First-principles data

half-Heusler LaPdBi
functional: r²SCAN and r²SCAN+rVV10
remark: signs depend on the cell's orientation
Pockels coefficient (r41): 6.08 pm/V

BaCaMgSb2 (Cmc21)
functional: r²SCAN and r²SCAN+rVV10
remark: signs depend on the cell's orientation
Pockels coefficient (r33): 3.23 pm/V
Pockels coefficient (r51): 0.71 pm/V
Pockels coefficient (r13): 0.33 pm/V
Pockels coefficient (r42): -0.12 pm/V
Pockels coefficient (r23): -0.07 pm/V